First-principles data

r²SCAN+U predicts that BaMo2O2(P2O7)2 (001) in P21/c, no. 14 (terminated by O (out of MoO2), with half a layer of O, half a layer of O2P2, half a layer of O, MoO (out of MoO2) and OP beneath, from the bulk band edges) has a surface ionization energy of 7.92 eV.
DFT (r2SCAN) gives Cs2ScCoBr6 (10-10) in P-3m1, no. 164 (thickness t = 13.1 Å) a surface ionization energy of 3.54 eV.
hybrid DFT (HSE06) gives Y2ZnO4 (100) in C2/m, no. 12 (O-terminated, with O and Y beneath, from the bulk band edges) a surface ionization energy of 7.21 eV.
r²SCAN+rVV10 gives the (10-11) surface of Ca2SnSe3 in P-3m1 (ending in half a plane of Sn over Se, from the bulk band edges) a surface ionization energy of 4.15 eV.